crystal & space group & system & method & remark & mean electron effective mass [electron masses] \\
\hline
CaLiSeCl & R3m & - & r²SCAN & - & 0.43 \\
ordered AgTe₀.₅S₁.₅ & Cmc2₁ & - & r²SCAN+rVV10 & - & 1.20 \\
Si2SeS3 & P21 & - & r²SCAN+D3(BJ) & - & 0.58 \\
LaCaCsCl₆ & P312 & - & vdW-DF3-opt1 & doubtful & 5.13 \\
RbAsSe₂ & C2/c & - & r²SCAN+rVV10 & - & 1.20 \\
Ga₄In₂Te₃SSe₂ & Cm & - & rev-vdW-DF2 & - & 0.21 \\
HfGa₂Ba₃O₈ & P3̄m1 & - & r²SCAN & - & 0.44 \\
ordered In₀.₂₅Ga₀.₇₅Se & P6₃mc & - & r²SCAN+rVV10 & - & 0.15 \\
C13H9ClO4 & P21 & - & r²SCAN+rVV10 & - & 2.80 \\
ThLiNS & P4/nmm & - & r²SCAN & - & 0.63 \\
PtAg₂F₆ & P3̄m1 & - & LDA & - & 1.06 \\
C₆H₈N₂O₂ & P2₁/c & +1.2% biaxial strain in the (001) plane & rVV10 & - & 2.52 \\
HgLaAsO & P4/nmm & - & r²SCAN+rVV10 & - & 0.22 \\
cupric tungstate & P1̄ & - & r²SCAN & - & 21.00 \\
K2Mg2(SO4)3 & P213 & - & r²SCAN & - & 0.53 \\
AlLiTl₂H₆ & Fm3̄m & - & LAK & - & 0.32 \\
HfCdK₂S₄ & P2/m & - & r²SCAN & - & 0.63 \\
Rb2Ag2BaCl6 & C2/m & - & r²SCAN+rVV10 & - & 0.50 \\
AuLiP₂ & Cc & - & r²SCAN & - & 0.38 \\
GeSn₂S₄Se₂ & C2/m & - & r²SCAN+D3(BJ) & doubtful & 0.45 \\
Tl3LaNp2Se6 & C2/m & - & r²SCAN+rVV10 & - & 0.64 \\
C2H6Zn & P21/c & at 3 GPa & r²SCAN+D3(BJ) & - & 0.90 \\
1T-Gd₂CCl₂ & - & - & r²SCAN+rVV10 & - & 0.57 \\
Pb₂LiRbCl₆ & R3 & - & r²SCAN+rVV10 & - & 1.00 \\
MnMg₅S₆ & C2/m & - & r²SCAN & - & 2.20 \\
plumbous oxide & Pnma & 2D form, 1 layer & r²SCAN+rVV10 & - & 0.33 \\
C₂₁H₁₄N₂O & P2₁ & - & r²SCAN+rVV10 & - & 13.00 \\
AlGaS₂Se & Cm & - & r²SCAN+D3(BJ)-ATM & doubtful & 0.27 \\
TmDy₂Cs₃Se₆ & C2/m & - & r²SCAN+rVV10 & - & 0.45 \\
Cu₂Na₃RbAs₂ & Pm & - & r²SCAN & - & 0.25 \\
Ti₂ZrHfO₈ & Cm & - & r²SCAN & - & 0.94 \\
C₂₂H₃₆N₆NiO₂S₄ & P1̄ & - & r²SCAN+rVV10 & - & 12.00 \\